GeSi2N4 (I-42d)
functional: SevenNet-l3i5 (machine-learned potential)
volume of the unit cell: 288.9 Å³
number of atoms in the cell: 28
volume per atom: 10.32 Å³

HgCa₂O₃ (Immm, #71)
functional: TM
volume of the unit cell: 168.7 Å³
number of formula units Z: 2
volume per atom: 14.06 Å³